[r²SCAN] orthorhombic YHfCu6 in Pmm2: conventional cell volume (Z = 1) = 119.9 Å³, volume per atom = 14.99 Å³
[r2SCAN+rVV10] α-osmium tetraphosphide in P2_1/c: conventional cell volume (Z = 2) = 154.2 Å³, volume per atom = 15.42 Å³
[r²SCAN] monoclinic SrPdIn3Ga in Cm: conventional cell volume (24 atoms) = 562.7 Å³, volume per atom = 23.44 Å³
[r2SCAN+rVV10] orthorhombic PdSn4 in Ccce: conventional cell volume = 474.6 Å³, number of atoms in the cell = 20